Simulation summary

r2SCAN meta-GGA gives monoclinic Ca6AsP2N (#14) a distance to the convex hull of 94 meV per atom, a cohesive energy of 3.91 eV atom⁻¹ and a density ρ of 2.63 g/cc. r2SCAN+rVV10 predicts that orthorhombic C8H9IO2 (#36) has a distance to the convex hull of 241 meV per atom, a cohesive energy of 4.66 eV atom⁻¹, a density ρ of 2.04 g/cc and a ΔE_f with SOC of -0.166 eV atom⁻¹. r2SCAN+rVV10 gives tetragonal FrEuBi (#129) a distance to the convex hull of 0.0 meV per atom, a density ρ of 6.71 g/cc and a ΔE_f with SOC of -0.825 eV atom⁻¹. r2SCAN+rVV10 gives tetragonal SrSn3Te4 (#123) a distance to the convex hull of 28 meV per atom, a cohesive energy of 3.49 eV atom⁻¹, a density ρ of 5.96 g/cc and a ΔE_f with SOC of -0.682 eV atom⁻¹. r2SCAN meta-GGA predicts that orthorhombic RbEuZrF7 (#63) has a distance to the convex hull of 23 meV per atom, a cohesive energy of 5.38 eV atom⁻¹ and a density ρ of 4.27 g/cc. r2SCAN+U gives tetragonal ZrVO4 (#88) a distance to the convex hull of 29 meV per atom and a density ρ of 5.35 g/cc. r2SCAN meta-GGA predicts that rhombohedral GeNb2O6 (#146) has a distance to the convex hull of 72 meV per atom, a cohesive energy of 6.23 eV atom⁻¹ and a density ρ of 4.79 g/cc. r2SCAN meta-GGA gives monoclinic KAcCuO3 (#12) a distance to the convex hull of 9 meV per atom, a cohesive energy of 4.96 eV atom⁻¹, a density ρ of 6.41 g/cc and a ΔE_f with SOC of -2.159 eV atom⁻¹. r2SCAN+rVV10 predicts that C17H13ClN4O (P-1) has a distance to the convex hull of 275 meV per atom, a cohesive energy of 5.17 eV atom⁻¹ and a density ρ of 1.50 g/cc. r2SCAN+rVV10 gives triclinic C4H10CaN2O5 (#2) a distance to the convex hull of 86 meV per atom, a cohesive energy of 4.56 eV atom⁻¹ and a density ρ of 1.87 g/cc. r2SCAN+rVV10 gives tetragonal Ca3BiP (#127) a distance to the convex hull of 25 meV per atom, a cohesive energy of 3.75 eV atom⁻¹, a density ρ of 3.87 g/cc and a ΔE_f with SOC of -1.184 eV atom⁻¹. r2SCAN meta-GGA predicts that Pm2MgTiO6 (P21/c) (remark: 4f levels left out) has a distance to the convex hull of 0.0 meV per atom and a density ρ of 6.45 g/cc. r2SCAN+rVV10 predicts that orthorhombic C6H6O7 (#19) has a distance to the convex hull of 155 meV per atom, a cohesive energy of 5.01 eV atom⁻¹ and a density ρ of 1.84 g/cc. r2SCAN+U predicts that triclinic CuPuF6 (#2) has a distance to the convex hull of 77 meV per atom and a density ρ of 5.90 g/cc. r2SCAN+rVV10 gives monoclinic Na2Tl3GaI6 (#12) a distance to the convex hull of 46 meV per atom, a cohesive energy of 2.64 eV atom⁻¹, a density ρ of 5.49 g/cc and a ΔE_f with SOC of -0.832 eV atom⁻¹. r2SCAN+rVV10 gives monoclinic SrLaAuSe3 (#11) a distance to the convex hull of 99 meV per atom, a cohesive energy of 4.73 eV atom⁻¹, a density ρ of 6.62 g/cc and a ΔE_f with SOC of -1.714 eV atom⁻¹.